When TlBe<sub>2</sub>BO<sub>3</sub>F<sub>2</sub> [R32] is calculated with r²SCAN, the strongest infrared line is 1306 cm-1, the strongest infrared line's intensity is 2125 km/mol, the total infrared intensity is 6055 km/mol and the highest polar longitudinal frequency is 1384 cm-1.